Q: What does r²SCAN+U give for HgInNpI6 (space group P312)?
A: The Js is 0.099 T.

Q: What does r²SCAN+U give for orthorhombic BaMo6O10 (space group Pnma, No. 62)?
A: The Js is 0.11 T.

Task: estimate the r2SCAN meta-GGA result for monoclinic Ca2RuO4 (space group P21/c, No. 14).
Answer: Js 0.27 T and P(EF) -100 %

Task: estimate the r2SCAN meta-GGA result for monoclinic LiGd2RhO6 (space group P21/c, No. 14).
Answer: Js 1.22 T and P(EF) 100 %